Compound; Space group; System; Method; Remark; Result
orthorhombic LiInSe2; -; In self-interstitial (In_i); HSE06; -; "(1+/1−) thermodynamic transition level above the valence band edge 2.47 eV; (1+/1−) thermodynamic transition level below the conduction band edge 0.18 eV"
a-O71.43Ta28.57; -; Pt at the Ta position (Pt_Ta), ⟨…⟩ over sites; HSE06; "this method failed its lab check; a learned potential made the glass"; "(0/1−) thermodynamic transition level above the valence band edge 1.53 eV; (0/1−) thermodynamic transition level below the conduction band edge 3.35 eV; (1−/2−) thermodynamic transition level above the valence band edge 3.04 eV; (1−/2−) thermodynamic transition level below the conduction band edge 1.84 eV; (2−/3−) thermodynamic transition level above the valence band edge 2.81 eV; (2−/3−) thermodynamic transition level below the conduction band edge 2.08 eV"
Mg3HgO4; Cmmm; O vacancy (V_O), 4h position, fractional coordinates 0.22, 0, 0.5; HSE06; further charges may be stable; "(2+/0) thermodynamic transition level above the valence band edge 1.13 eV; (2+/0) thermodynamic transition level below the conduction band edge 1.02 eV"
Ba2GaGeN; P21/m; N on Ge's site; HSE06; -; "(1+/0) thermodynamic transition level above the valence band edge 0.38 eV; (1+/0) thermodynamic transition level below the conduction band edge 0.00 eV"
Cu2CdSiSe2S2; C2; S vacancy (V_S); DD-RSH-CAM; -; "(2+/0) thermodynamic transition level above the valence band edge 0.62 eV; (2+/0) thermodynamic transition level below the conduction band edge 1.79 eV; (0/1−) thermodynamic transition level above the valence band edge 2.27 eV; (0/1−) thermodynamic transition level below the conduction band edge 0.14 eV"
Mo2SeS3; P3m1; N at the Se position (N_Se); r2SCAN+rVV10 with HSE06 band edges; -; "(0/1−) thermodynamic transition level above the valence band edge 0.29 eV; (0/1−) thermodynamic transition level below the conduction band edge 0.88 eV"
BaAl2Te4; P4/nbm; Al-on-Te antisite (Al_Te); r2SCAN+rVV10 with HSE06 band edges; further charges may be stable; "(1+/0) thermodynamic transition level above the valence band edge 1.32 eV; (1+/0) thermodynamic transition level below the conduction band edge 0.94 eV; (0/1−) thermodynamic transition level above the valence band edge 1.94 eV; (0/1−) thermodynamic transition level below the conduction band edge 0.31 eV"
wurtzite GaN; P63mc; Ga-on-N antisite (Ga_N); HSE06; further charges may be stable; "(4+/3+) thermodynamic transition level above the valence band edge 1.16 eV; (4+/3+) thermodynamic transition level below the conduction band edge 2.03 eV; (3+/2+) thermodynamic transition level above the valence band edge 1.26 eV; (3+/2+) thermodynamic transition level below the conduction band edge 1.93 eV; (2+/1+) thermodynamic transition level above the valence band edge 1.33 eV; (2+/1+) thermodynamic transition level below the conduction band edge 1.87 eV"
Rh2O3(II)-type Ga2O3; -; Er at the Ga position (Er_Ga); r2SCAN with HSE06 band edges; "further charges may be stable; 4f levels left out"; "(1+/0) thermodynamic transition level above the valence band edge 0.95 eV; (1+/0) thermodynamic transition level below the conduction band edge 3.35 eV"
cinnabar (HgS); P3221; S self-interstitial (S_i); r2SCAN+rVV10 with HSE06 band edges; further charges may be stable; "(2+/0) thermodynamic transition level above the valence band edge 0.68 eV; (2+/0) thermodynamic transition level below the conduction band edge 1.53 eV"
CaWO4; I41/a; Ca-on-W antisite (Ca_W); HSE06; -; "(4+/2+) thermodynamic transition level above the valence band edge 1.13 eV; (4+/2+) thermodynamic transition level below the conduction band edge 4.55 eV; (2+/1+) thermodynamic transition level above the valence band edge 1.20 eV; (2+/1+) thermodynamic transition level below the conduction band edge 4.48 eV; (1+/0) thermodynamic transition level above the valence band edge 1.71 eV; (1+/0) thermodynamic transition level below the conduction band edge 3.98 eV"
CuGeAsS; R3m; H interstitial (H_i); r2SCAN with HSE06 band edges; -; "(1+/0) thermodynamic transition level above the valence band edge 0.37 eV; (1+/0) thermodynamic transition level below the conduction band edge 0.02 eV"
SnO; Pmn21; O vacancy; r2SCAN+rVV10 with HSE06 band edges; further charges may be stable; "(2+/1+) thermodynamic transition level above the valence band edge 0.55 eV; (2+/1+) thermodynamic transition level below the conduction band edge 1.53 eV; (1+/0) thermodynamic transition level above the valence band edge 0.73 eV; (1+/0) thermodynamic transition level below the conduction band edge 1.35 eV"
Be(H2PO2)2; P41212; O vacancy (V_O), 8b position, fractional coordinates 0.06, 0.71, 0.97; DD-RSH-CAM; -; "(2+/0) thermodynamic transition level above the valence band edge 4.49 eV; (2+/0) thermodynamic transition level below the conduction band edge 5.78 eV"
BaMg5Bi4; P-3m1; interstitial H; HSE06; -; "(1+/1−) thermodynamic transition level above the valence band edge 0.39 eV; (1+/1−) thermodynamic transition level below the conduction band edge 0.20 eV"
TlNdS2; R-3m; H interstitial (H_i); DD-RSH-CAM; 4f levels left out; "(1+/1−) thermodynamic transition level above the valence band edge 1.13 eV; (1+/1−) thermodynamic transition level below the conduction band edge 1.25 eV"
BaW2TeO9; P21; O self-interstitial (O_i); r2SCAN with HSE06 band edges; further charges may be stable; "(3+/1+) thermodynamic transition level above the valence band edge 1.01 eV; (3+/1+) thermodynamic transition level below the conduction band edge 3.60 eV; (1+/0) thermodynamic transition level above the valence band edge 1.23 eV; (1+/0) thermodynamic transition level below the conduction band edge 3.39 eV; (0/2−) thermodynamic transition level above the valence band edge 2.69 eV; (0/2−) thermodynamic transition level below the conduction band edge 1.92 eV"
YScO3; Ibca; H interstitial (H_i); r2SCAN with HSE06 band edges; -; "(1+/1−) thermodynamic transition level above the valence band edge 3.58 eV; (1+/1−) thermodynamic transition level below the conduction band edge 2.03 eV"
ZnGa2S4; P-42m; interstitial H; HSE06; -; "(1+/1−) thermodynamic transition level above the valence band edge 2.55 eV; (1+/1−) thermodynamic transition level below the conduction band edge 0.63 eV"
Nb2PS10; P21212; S vacancy (V_S), Wyck. 4c, x/a = 0.17, y/b = 0.11, z/c = 0.6; HSE06; From another starting structure this defect rearranged the whole cell, so a lower form exists, its energies are upper limits, and its levels may be wrong; "(1+/0) thermodynamic transition level above the valence band edge 0.02 eV; (1+/0) thermodynamic transition level below the conduction band edge 2.34 eV; (0/1−) thermodynamic transition level above the valence band edge 2.24 eV; (0/1−) thermodynamic transition level below the conduction band edge 0.12 eV"
β-AgVO3; Cm; vanadium self-interstitial; r2SCAN with HSE06 band edges; -; "(5+/4+) thermodynamic transition level above the valence band edge 0.73 eV; (5+/4+) thermodynamic transition level below the conduction band edge 2.12 eV; (4+/3+) thermodynamic transition level above the valence band edge 0.81 eV; (4+/3+) thermodynamic transition level below the conduction band edge 2.04 eV; (3+/2+) thermodynamic transition level above the valence band edge 1.11 eV; (3+/2+) thermodynamic transition level below the conduction band edge 1.74 eV"
Mg2HgZnSe4; I-42m; Se vacancy (V_Se); HSE06; further charges may be stable; "(2+/0) thermodynamic transition level above the valence band edge 1.14 eV; (2+/0) thermodynamic transition level below the conduction band edge 0.99 eV"
BiSb3Se6; P21/m; Se-on-Sb antisite (Se_Sb), crystallographic site 2e, x/a = 0.35, y/b = 0.25, z/c = 0.93; r2SCAN+rVV10 with HSE06 band edges; -; "(1+/1−) thermodynamic transition level above the valence band edge 0.26 eV; (1+/1−) thermodynamic transition level below the conduction band edge 0.57 eV"
Cd5TeS4; I-4m2; N at the Te position (N_Te); r2SCAN+rVV10 with HSE06 band edges; further charges may be stable; "(0/1−) thermodynamic transition level above the valence band edge 0.26 eV; (0/1−) thermodynamic transition level below the conduction band edge 1.12 eV"